First-principles data

r2SCAN+U run on ZrNp3Rb2O12 [R-3m, rhombohedral] finished: formation enthalpy = -2.94 eV/atom
DFT (r2SCAN) run on Zn2IrLa8 [C2/m, monoclinic] finished: formation enthalpy = -0.29 eV/atom
DFT (r2SCAN) run on PtIrRh [P3m1, trigonal] finished: formation enthalpy = 0.01 eV/atom
DFT-PBEsol run on NiCu2SiS3Te [Cm, monoclinic] finished: formation enthalpy = -0.33 eV/atom
DFT (r2SCAN) run on Hf4Ni4Bi3Sb [Fmm2] (remark: doubtful: it includes the strain energy of another functional's geometry) finished: formation enthalpy = -0.40 eV/atom
DFT (r2SCAN) run on GaZn2Sc [Cmcm, orthorhombic] finished: formation enthalpy = -0.41 eV/atom
DFT (r2SCAN) run on CaPd2PtB [P4mm] finished: formation enthalpy = -0.67 eV/atom
hybrid DFT (HSE06) run on W2SnO7 [P2/c, monoclinic] finished: formation enthalpy = -1.94 eV/atom